HSE06 gives Rb2NaZn2H5C4O14 (P21/c) a calculated smallest valence-to-conduction band separation at the same k-point of 6.33 eV and a calculated E_g^SOC of 6.33 eV. r²SCAN+rVV10 predicts that C5H6BrNO4S (P2_1/c) has an energy above the ground-state hull of 467 meV per atom, a cohesion energy of 4.33 eV per atom and a density of 2.11 g cm⁻³. HSE06 predicts that Na2CaMnCl6 (R3) has a calculated smallest valence-to-conduction band separation at the same k-point of 5.96 eV. r²SCAN predicts that MgTiSiO5 (Cc) has a maximum longitudinal piezoelectric stress coefficient of 9.06 C/m2, a piezoelectric coefficient d_33 maximized over crystal orientation of 78.7 pC/N, a highest piezoelectric d constant for shear deformation of 76.8 pC/N, a magnitude of d_h of 51.1 pC/N, a maximum longitudinal g coefficient of 53.1 mV m/N and a largest electromechanical coupling k_t² of 41.9 %. r²SCAN predicts that MgAuZn4 (Cmcm) has a bandwidth of hyperbolic dispersion of 0.00 eV and an avg. Im ε_inter for λ from 800 to 2500 nm of 60. r²SCAN predicts that ScPtAl5 (P4/mmm) has an intensity reflection coefficient at 450 nm of 54 %, an intensity reflection coefficient at 550 nm of 57 %, an intensity reflection coefficient at 633 nm of 53 % and an intensity reflection coefficient at 650 nm of 52 %. r²SCAN gives V5Si (R-3m) a Voigt–Reuss–Hill shear modulus of 79.68 GPa, a VRH-averaged elastic modulus E of 209.9 GPa, a VRH Poisson's ratio of 0.317, a longitudinal acoustic velocity (polycrystalline average) of 7.111 km s⁻¹, a polycrystalline transverse sound velocity of 3.679 km s⁻¹ and a Debye characteristic temperature from elastic data of 517.6 K. r²SCAN+DMFT at 600 K with a fixed double counting gives Fe2Rh (I4/mmm) (double counting: fixed, bands: r2scan, kelvin: 600) a spectral weight on magnetic ions normalised to the total at the poorer edge of the DMFT energy gap, assigned 0 if there is no gap or a broad band sets it of 0.00 % and a mean long-time local moment on iron in dynamical mean-field theory of 2.41 μB. r²SCAN predicts that Sr6Ga5N (R-3c) has an average Sr Bader charge of 1.29 e, an average Ga Bader charge of -1.14 e and an average N Bader charge of -2.03 e. r²SCAN+U predicts that Ta2VO6 (C2/m) has a hole eff. mass (b direction) of 8.0 mₑ. r²SCAN+rVV10 predicts that a PrMg2 (111)/Ir3Si (101) junction has a work of separation per unit area of 3.70 J/m², a shortest interatomic distance across the interface of 2.63 Å and a contact potential V_c of -1.92 eV. r²SCAN gives LuNi4Cd (F-43m) a volume-specific absorption cross-section σ_abs/V of a small sphere in H₂O (400–700 nm) of 22 μm²/μm³ and a volume-specific absorption cross-section σ_abs/V of a small sphere in H₂O (700–1350 nm) of 4.0 μm²/μm³. HSE06 predicts that Na2ScMoO4 (P2/m) has a largest magnitude of the magnetisation integrated over one Mo-centred atomic sphere of 1.70 μB. HSE06 with spin–orbit coupling gives holes in K2SiAs2 (Ibam) a maximum S²σ/τ at 300 K of 9.2 ×10¹⁰ W/(m K² s), a maximum S²σ/τ at 600 K of 21 ×10¹⁰ W/(m K² s) and a maximum S²σ/τ at 900 K of 28 ×10¹⁰ W/(m K² s). r²SCAN predicts that the Cs2NaP3O6S3(221) surface (P2_13) (remark: perhaps lowered by a distortion) has a surface energy of 0.22 J/m². r²SCAN predicts that EuHf(AsO4)2 (C2) has a principal component of the electric field gradient at the europium site of -11.8 ×10²¹ V/m², an EFG asymmetry parameter η at the Eu site of 0.77, a Eu quadrupolar coupling magnitude of 258 MHz, a highest Eu NQR frequency of 70.9 MHz, a principal component of the electric field gradient at the hafnium site of -19.9 ×10²¹ V/m² and an EFG asymmetry parameter η at the Hf site of 0.32. r²SCAN and HSE06 gives Gd3ScO6 (Cmc21) an ε(0) of 16.9. r²SCAN+U predicts that ZnCoP2O7 (P2_1/c) has a G-modulus of 55.5 GPa, a modulus of elasticity in tension of 146 GPa, a negative ratio of transverse to axial strain of 0.31, a density of 4.09 g cm⁻³, a bulk modulus of 128 GPa and a Ranganathan–Ostoja-Starzewski anisotropy index of 0.41. r²SCAN+U, scaled to measurement predicts that MgC2S2O6F6 (R-3) has a Mn²⁺ emission energy (r2SCAN+U) of 1.99 eV. optB86b-vdW+SOC predicts that NpFe2Si2 (I4/mmm) has a magnetic moment of 0.42 Bohr magnetons per atom. r²SCAN+rVV10 gives Se2S (C2) (at a temperature of 300 K) a median phonon MFP for thermal transport of 10 nm, a median group velocity v_g of the heat carriers of 1.9 km s⁻¹ and a τ_median of heat-conducting phonons of 4.8 ps. r²SCAN gives ordered MnGa0.5Al0.5 (Pmmm) an unscreened Drude plasma energy of 3.59 eV, a minimum principal-axis bare plasma energy ħω_p,min of 2.75 eV, a lowest plasmon excitation energy of 16.80 eV, an opaque-surface solar absorptance α_sol of 45 %, a luminous transmittance of a 10 nm thick film of 28 % and a bandwidth of hyperbolic dispersion of 0.00 eV. HSE06 gives VS2 (P6_3mc) a calculated VBM–CBM gap of 0.63 eV. TPSSh gives AgCN (R3m) ((11-20)-plane biaxial strain: -0.5%) a calculated minimum direct band gap of 4.637 eV.